Computed values

| Formula | Space group | Functional | Result |
|---|---|---|---|
| rock salt zirconium(IV) carbide | Fm-3m, No. 225 | DFT (r2SCAN) | unit cell volume 104.3 Å³; number of atoms in the cell 8 |
| Zn11RhHf | C2/m, No. 12 | DFT (r2SCAN) | unit cell volume 378.3 Å³; number of formula units Z 2; volume per atom 14.55 Å³ |
| CoIn2Ni9 | P4/mmm | DFT-PBEsol | unit cell volume (12 atoms) 141.5 Å³; volume per atom 11.79 Å³ |
| AgMoBaP3 | P-1, No. 2 | DFT (r2SCAN) | unit cell volume (72 atoms) 1483 Å³ |